DFT results

| Compound | Symmetry | System | Functional | Remark | Paramagnet's resistivity at 600 K by DMFT [μΩ cm] | Paramagnet's Seebeck coefficient at 600 K by DMFT [μV/K] |
|---|---|---|---|---|---|---|
| NiPtO2 | R-3m, no. 166 | u: 6.0, double counting: following, bands: r2scan, kelvin: 600 | r²SCAN+DMFT at 600 K with U = 6 eV, paramagnetic, with an assumed rate for phonons | with mostly assumed scattering | 24 | 1 |